First-principles data

HSE12s run on MgAg2HfSe4 (I-4, no. 82) finished: volume per atom = 27.7 Å³ per atom
r2SCAN with HSE06 band edges run on In4Sn3O12 (P1, no. 1), Sn vacancy, 1a site at x = 0.26, y = 0.08, z = 0.54, growth conditions giving the lowest defect formation energy (remark: further charges may be stable) finished: defect formation energy at mid-gap = 5.87 eV